Calculated properties

When Y₂CoZn [Amm2, #38] is calculated with r2SCAN, the net magnetic moment μ is 0.00 μB/atom. We ran r2SCAN on the 193Ir Mössbauer spectrum of MoIrGa [I4mm, #107] and found that its Ir Mössbauer isomer shift with respect to iridium metal is 0.28 mm/s. We ran r2SCAN on NiRh₄Ir₅ [P4/mmm, #123] and found that its electric field gradient Vzz at Ni is 2.60 ×10²¹ V/m², its η of the EFG at Ni is 0.00, its modulus of the nickel nuclear quadrupole coupling e²Qq/h is 10.2 MHz and its highest ν_NQR(Ni) is 5.10 MHz. When a neutral aluminum-on-gallium antisite defect (Al_Ga) in GaAl₃N₂As₂ [Pm, #6] (32-atom cell, from the pure elements) is calculated with OFR2 (remark: doubtful: it includes the strain energy of another functional's geometry), the ΔEf is -0.96 eV. We ran r2SCAN on the 99Ru Mössbauer spectrum of CaRuRhSi2 [I-4m2] and found that its Ru Mössbauer isomer shift with respect to ruthenium metal is -0.33 mm/s, its quadrupole coupling eQV_zz at the Ru site is 0.29 mm/s, its electric field gradient Vzz at Ru is 3.71 ×10²¹ V/m² and its η of the EFG at Ru is 0.00. We ran r²SCAN+rVV10 on BaCa₃Se₄ [P4/mmm, #123] and found that its rms vibrational amplitude of barium along a single axis at T = 0 K is 0.037 Å, its rms vibrational amplitude of calcium along a single axis at T = 0 K is 0.055 Å and its rms vibrational amplitude of selenium along a single axis at T = 0 K is 0.046 Å. When Ba₂ZnSbN [P2₁/m, #11] is calculated with r²SCAN+rVV10, the mean on-site force constant Φii of Ba is 70 N/m, the mean on-site force constant Φii of Zn is 128 N/m, the mean on-site force constant Φii of Sb is 87 N/m and the mean on-site force constant Φii of N is 111 N/m. We ran r²SCAN+U+rVV10 on CsCo₂RhCl₈ [R3̄, #148] and found that its volume per atom is 24.6 Å³ per atom. We ran r²SCAN shifted to the HSE06 gap on Ba₂CaGa₂O₆ [I4/mmm, #139] and found that its static index of refraction (electronic only) is 1.95, its optical dielectric constant is 3.82, its 589 nm refractive index is 2.00, its birefringence Δn at long wavelengths is 0.055, its Δn(589 nm) is 0.067 and its Abbe's number is 27. When a (110)-oriented surface of body-centered cubic V (top layer V, then V) is calculated with r2SCAN, the surface energy is 2.65 J m-2. As measured, V (bcc, Im-3m) has a mean surface energy of 2.5 J/m². When Ca₂GdYLi₄Pb₄ [C2/m, #12] is calculated with vdW-DF2, the calculated band gap Eg is 0.00 eV. We ran LAK on a sheet of CrSCl (two layers, parallel, Cl over Cl) (remark: doubtful) and found that its ionization energy is 7.21 eV. We ran r2SCAN on La₅Ir₂Ge₅ [C2/m, #12] and found that its bare intraband plasma frequency ħω_p is 2.37 eV, its minimum principal-axis bare plasma energy ħω_p,min is 1.81 eV, its lowest plasmon energy is 13.72 eV, its solar absorptance of an opaque sample is 47 %, its T_lum (film thickness 10 nm) is 32 % and its width of the photon-energy range with hyperbolic dispersion is 0.00 eV. We ran r²SCAN+rVV10 on a-Zn₃₀.₄Al₁₅.₇O₅₃.₉ (remark: a learned potential made the glass) and found that its mean Z*_Al is 2.68 e, its mean Z*_O is -1.93 e and its mean Z*_Zn is 2.04 e. We ran r2SCAN on HfSiO₄ [I4₁/amd, #141] (+1% biaxial strain in the (001) plane) and found that its a-axis lattice constant is 6.648 Å, its unit cell dimension c is 5.936 Å, its density is 6.851 g/cm³, its average nearest-neighbor distance ⟨dNN⟩ is 1.712 Å, its minimum first-shell coordination distance d_min of Hf is 2.142 Å and its distance from Hf to its farthest first-shell neighbor is 2.255 Å. In the lab, unstrained HfSiO4 (hafnon (zircon type), I41/amd) shows a = 6.572, c = 5.963 Å (synthetic) and a density of 6.97 g/cm³. We ran PBEsol on tetragonal CaTiO3 [I4/mcm] (-2.25% uniaxial strain along [001], other dimensions held) and found that its calculated band gap Eg is 2.36 eV. In the lab, unstrained CaTiO3 (orthorhombic, Pnma) shows a band gap of 3.6 eV. We ran HSE06 on NaNi(CO3)2 [R-3] and found that its calculated band gap in one spin channel is 5.47 eV. We ran r2SCAN on iron-cobalt-boron-phosphorus metallic glass (51 at.% Fe, 12 at.% Co, 26 at.% B and 11 at.% P) (remark: a learned potential made the glass) and found that its density is 6.96 g/cm³. When CsCa(CO3)2 [C2/c] is calculated with r2SCAN, the calculated width of the forbidden gap in the insulating spin sub-band is 6.32 eV. When ZrTeS [P21/m] (temperature: 600, bands: hse06, doping: 20) is calculated with Boltzmann transport at a constant relaxation time (r²SCAN's bands fitted to HSE06's, with spin-orbit coupling), the S (p-type, 10²⁰ cm⁻³, 600 K, constant τ) is 104 μV K⁻¹, the conductivity effective mass at a hole concentration of 10²⁰ cm⁻³ and 600 K is 0.29 m₀, the complexity factor Nv*K* at a hole doping level of 10²⁰ cm⁻³ and T = 600 K is 1.7, the p-type power factor maximised over carrier concentration at 600 K for a 10 fs scattering time is 10.6 μW/(cm K²), the maximum p-type power factor along the best axis at 600 K (τ = 10 fs) is 22.5 μW/(cm K²) and the peak σS² along the most favourable axis relative to σS² along the least favourable axis at equal p-type doping (600 K) is 58.3. When elpasolite Rb₂NaHoF₆ is calculated with r2SCAN, the nearest-neighbour Ho–F distance is 2.15 Å, the nearest-neighbour Na–F distance is 2.26 Å and the nearest-neighbour Rb–F distance is 3.11 Å. We ran r²SCAN+rVV10 on UBi [R3̄m, #166] and found that its spontaneous magnetization is 0.52 T and its spin polarization at the Fermi level is 25 %. We ran HSE06 + spin-orbit coupling on the MgS₀.₃₁₂₅Se₀.₆₈₇₅/CdS₀.₆₂₅Se₀.₃₇₅ heterojunction on InP(001) and found that its barrier height for electrons going from MgS₀.₃₁₂₅Se₀.₆₈₇₅ to CdS₀.₆₂₅Se₀.₃₇₅ is -1.305 eV, its barrier height for holes going from MgS₀.₃₁₂₅Se₀.₆₈₇₅ to CdS₀.₆₂₅Se₀.₃₇₅ is -0.612 eV, its calculated bandgap of MgS₀.₃₁₂₅Se₀.₆₈₇₅ is 3.653 eV and its calculated bandgap of CdS₀.₆₂₅Se₀.₃₇₅ is 1.736 eV. We ran the Boltzmann equation for a metal (r²SCAN, scaled by Ziman's formula, with PBEsol's spin-orbit correction) on ScTaB₄ [Immm, #71] (spin-orbit: if heavy) and found that its r2SCAN Ziman electron-phonon resistivity at 77 K, SOC-corrected where applicable is 0.62 μΩ-cm.